Calculated properties

Crystal & Space group & Theory & Result \\
\hline
BaW2TeO9 & P21 & r²SCAN & effective hole mass parallel to b 3.4 m_e; effective mass of holes in the a direction 5.3 m_e; hole effective mass along c 17 m_e \\
BaAl2P2 & P21/m & r²SCAN & effective hole mass along a direction 3° from the a axis 0.74 m_e; effective hole mass parallel to b 0.79 m_e; mh* (3° from c*) 9.1 m_e \\
CaPdGeO5 & C2/c & r²SCAN & hole effective mass along c 0.88 m_e; effective hole mass parallel to b 5.7 m_e; hole effective mass along a* 12 m_e \\
tetragonal Ba4As2O & I4mm & r2SCAN+rVV10 & effective mass of holes in the a–b plane 0.31 m_e; hole effective mass along c 1.7 m_e \\
Sr2Cu2GaAlO7 & Ima2 & r²SCAN & effective hole mass parallel to b 2.7 m_e; hole effective mass along c 3.1 m_e; effective mass of holes in the a direction 28 m_e \\
ThS3 & P21/m & r2SCAN+rVV10 & effective hole mass along a direction 3° from the a axis 0.69 m_e; effective hole mass parallel to b 2.8 m_e; mh* (3° from c*) 13 m_e \\
tetragonal Na2CdTiO4 & I-4 & r²SCAN & effective mass of holes in the a–b plane 4.3 m_e; hole effective mass along c 6.9 m_e \\
orthorhombic RbIn2Sn2Br7 & Imm2 & r2SCAN+rVV10 & effective mass of holes in the a direction 0.16 m_e; hole effective mass along c 2.5 m_e \\
trigonal TlSrScCl6 & P-31c & r2SCAN+rVV10 & effective mass of holes in the a–b plane 0.86 m_e; hole effective mass along c 0.94 m_e \\
orthorhombic Pb6Sb2O13 & Imm2 & r²SCAN & effective mass of holes in the a direction 1.9 m_e; hole effective mass along c 9.8 m_e; effective hole mass parallel to b 10 m_e \\
trigonal IrSF & P3m1 & r2SCAN+rVV10 & effective mass of holes in the a–b plane 2.0 m_e; hole effective mass along c 0.52 m_e \\
CsCeIn2Br6 & R3 & r2SCAN+U & effective mass of holes in the a–b plane 30 m_e; hole effective mass along c 45 m_e \\
orthorhombic RaSiN2 & Cmce & r²SCAN & effective mass of holes in the a direction 0.66 m_e; hole effective mass along c 3.1 m_e; effective hole mass parallel to b 15 m_e \\
triclinic NiTeO2 & P1 & r2SCAN+U & hole mass mh at 7 degrees from [1−11] 1.6 m_e; hole mass mh at 14 degrees from [110] 1.6 m_e; hole mass mh at 13 degrees from [1−1−1] 6.6 m_e \\
Cu2TiS3 & Cmc21 & r²SCAN & effective mass of holes in the a direction 0.50 m_e; effective hole mass parallel to b 1.1 m_e; hole effective mass along c 1.1 m_e \\
mullite-type Al5O6(BO3) & - & r²SCAN & hole effective mass along c 4.5 m_e; effective mass of holes in the a direction 19 m_e \\
orthorhombic Pb4As2S6ICl & Pmn21 & r2SCAN+rVV10 & effective hole mass parallel to b 0.41 m_e; hole effective mass along c 0.52 m_e; effective mass of holes in the a direction 3.5 m_e \\
CsGeP & P63mc & r2SCAN+rVV10 & effective mass of holes in the a–b plane 0.92 m_e; hole effective mass along c 0.19 m_e \\
trigonal Cs3Sb2Br6Cl3 & P-3m1 & r2SCAN+rVV10 & effective mass of holes in the a–b plane 2.0 m_e; hole effective mass along c 0.41 m_e \\
monoclinic PbSnI4 & C2/m & r2SCAN+rVV10 & effective hole mass along a direction 14° from the a axis 0.87 m_e; effective hole mass parallel to b 1.2 m_e; mh* (14° from c*) 1.8 m_e \\
triclinic TlCdFe2Br8 & P1 & r2SCAN+U+rVV10 & hole effective mass at 9° from the normal to the ac plane 20 m_e \\
triclinic Tl2AgVBr6 & P-1 & r2SCAN+U+rVV10 & effective hole mass along a direction 18° from the a axis 3.3 m_e; hole effective mass at 17° from the normal to the ac plane 6.2 m_e; hole mass mh at 23 degrees from [101] 9.5 m_e \\
orthorhombic PrGaO3 & - & r²SCAN & hole effective mass along c 2.5 m_e; effective mass of holes in the a direction 2.6 m_e; effective hole mass parallel to b 3.0 m_e \\
Pb2EuI6 & R-3m & r2SCAN+rVV10 & effective mass of holes in the a–b plane 11 m_e \\
tetragonal Ba3Np2O7 & I4/mmm & r²SCAN & effective mass of holes in the a–b plane 3.0 m_e; hole effective mass along c 11 m_e \\
CsNa2TlCl6 & R3 & r2SCAN+rVV10 & effective mass of holes in the a–b plane 3.8 m_e \\
Ba2SeICl & P3m1 & r2SCAN+rVV10 & effective mass of holes in the a–b plane 5.3 m_e; hole effective mass along c 28 m_e \\
CaZnF4 & P21/c & r²SCAN & effective hole mass parallel to b 4.8 m_e; mh* (15° from c*) 5.1 m_e; effective hole mass along a direction 15° from the a axis 10 m_e \\
monoclinic Na3ThF7 & Cm & r²SCAN & mh* (10° from c*) 8.7 m_e; effective hole mass parallel to b 9.5 m_e; effective hole mass along a direction 10° from the a axis 36 m_e \\
rhombohedral CsLiIn2Br8 & R32 & r2SCAN+rVV10 & effective mass of holes in the a–b plane 2.2 m_e; hole effective mass along c 4.9 m_e \\
BaHgSbH & P3m1 & r2SCAN+rVV10 & effective mass of holes in the a–b plane 0.16 m_e; hole effective mass along c 1.0 m_e \\
K3Tm2BiTe6 & C2/m & r2SCAN+rVV10 & effective mass of holes in the a direction 1.3 m_e; effective hole mass parallel to b 1.3 m_e; hole effective mass perpendicular to the ab plane 4.6 m_e \\